Compound; Symmetry; Functional; Remark; Result
Ti8BiO7; Cmmm; DFT-r2SCAN; -; "energy above the convex hull 28 meV/atom; cohesive energy (E_coh) 6.18 eV atom⁻¹; DOS at EF 0.44 per eV per atom; band-structure Sommerfeld coefficient γ_band 16.6 mJ/(mol K²); density 5.89 g cm⁻³; E_form (SOC) -2.451 eV atom⁻¹"
NiCoP; P4/nmm; PBEsol+DMFT; -; electronic specific heat coefficient 1.461 mJ/(mol K²)
RuSiP3O11; R-3c; DFT-r2SCAN; -; "heat capacity at constant volume (50 K) 30 J/(mol K); heat capacity at constant volume (100 K) 88 J/(mol K); heat capacity at constant volume (200 K) 181 J/(mol K); heat capacity at constant volume (298 K) 242 J/(mol K); heat capacity at constant volume (600 K) 336 J/(mol K); heat capacity at constant volume (1000 K) 373 J/(mol K)"
RuCo3Zr3Mg; Cm; PBEsol+DMFT; -; electronic specific heat coefficient 28.504 mJ/(mol K²)
ScBaO3; Pm-3m; DFT-r2SCAN; -; "energy above the convex hull 101 meV/atom; cohesive energy (E_coh) 5.96 eV atom⁻¹; DOS at EF 0.69 per eV per atom; band-structure Sommerfeld coefficient γ_band 8.10 mJ/(mol K²); density 5.25 g cm⁻³"
Ta3Pd; Cmmm; DFT-r2SCAN; -; "wavenumber of the lowest-lying optical phonon at the Brillouin zone centre (negative if imaginary) 59.77 cm⁻¹; coefficient of linear expansion at 300 K averaged over the three principal axes 7.412 ppm/°C; mode-averaged Grüneisen parameter at T = 300 K 1.937; Cp(300 K) 100.20 J/(mol K); entropy (298.15 K) 157.48 J/(mol K)"
ZrPdSi; P-62m; PBEsol+DMFT; -; electronic specific heat coefficient 2.115 mJ/(mol K²)
TiZr4Hf2Sc; P4/mmm; DFT-r2SCAN; -; "energy above the convex hull 117 meV/atom; cohesive energy (E_coh) 5.43 eV atom⁻¹; DOS at EF 1.51 per eV per atom; band-structure Sommerfeld coefficient γ_band 28.40 mJ/(mol K²); density 7.56 g cm⁻³; E_form (SOC) 0.091 eV atom⁻¹"
Sr5Tl3; I4/mcm; DFT-r2SCAN; -; "energy above the convex hull 17 meV/atom; cohesive energy (E_coh) 2.32 eV atom⁻¹; DOS at EF 0.61 per eV per atom; band-structure Sommerfeld coefficient γ_band 11.52 mJ/(mol K²); density 5.55 g cm⁻³; E_form (SOC) -0.472 eV atom⁻¹"
Pt5NaGe2; Immm; DFT-r2SCAN; -; "energy above the convex hull 11 meV/atom; cohesive energy (E_coh) 5.10 eV atom⁻¹; DOS at EF 0.32 per eV per atom; band-structure Sommerfeld coefficient γ_band 6.00 mJ/(mol K²); density 13.91 g cm⁻³; E_form (SOC) -0.413 eV atom⁻¹"
HoCu4Au; F-43m; DFT-r2SCAN; 4f levels left out; "energy above the convex hull 0.0 meV/atom; DOS at EF 0.53 per eV per atom; band-structure Sommerfeld coefficient γ_band 7.50 mJ/(mol K²); density 11.75 g cm⁻³; E_form (SOC) -0.376 eV atom⁻¹"
solid AuAl2; -; DFT-r2SCAN; -; "excess volume relative to the pure elements 9.94 %; heat of formation (ΔH_form) -139.8 kJ/mol; ΔE vs. competing phases -63 kJ/mol"
BaIBr; Pnma; r2SCAN+rVV10; -; "vibrational entropy S_vib at T = 50 K 31.8 J/(mol K); vibrational entropy S_vib at T = 100 K 72.3 J/(mol K); vibrational entropy S_vib at T = 200 K 120.9 J/(mol K); vibrational entropy S_vib at T = 298 K 150.0 J/(mol K); vibrational entropy S_vib at T = 600 K 201.9 J/(mol K); vibrational entropy S_vib at T = 1000 K 240.0 J/(mol K)"
Ga4AuCu; P4/mmm; DFT-r2SCAN; -; "energy above the convex hull 2 meV/atom; cohesive energy (E_coh) 3.27 eV atom⁻¹; DOS at EF 0.29 per eV per atom; band-structure Sommerfeld coefficient γ_band 4.08 mJ/(mol K²); density 8.63 g cm⁻³; E_form (SOC) -0.173 eV atom⁻¹"
ZrSiTe4; Cmc21; r2SCAN+rVV10; -; "vibrational entropy S_vib at T = 50 K 36.0 J/(mol K); vibrational entropy S_vib at T = 100 K 93.6 J/(mol K); vibrational entropy S_vib at T = 200 K 177.6 J/(mol K); vibrational entropy S_vib at T = 298 K 232.8 J/(mol K); vibrational entropy S_vib at T = 600 K 334.2 J/(mol K); vibrational entropy S_vib at T = 1000 K 410.4 J/(mol K)"
Ti8Ca3S16; C2/m; DFT-r2SCAN; -; "energy above the convex hull 40 meV/atom; cohesive energy (E_coh) 5.13 eV atom⁻¹; DOS at EF 0.41 per eV per atom; band-structure Sommerfeld coefficient γ_band 25.9 mJ/(mol K²); density 2.96 g cm⁻³"